{"formula": "Sc-Zr-Sn compound ScZrSn", "sg": "P4/nmm", "xc": "DFT (r2SCAN)", "unit cell volume [Å³]": 138.2, "number of formula units Z": 2, "volume per atom [Å³]": 23.03}
{"formula": "potassium zinc zirconium oxide K2ZnZrO4", "sg": "F-43m", "xc": "DFT (PBE)", "unit cell volume (32 atoms) [Å³]": 714.4, "volume per atom [Å³]": 22.33}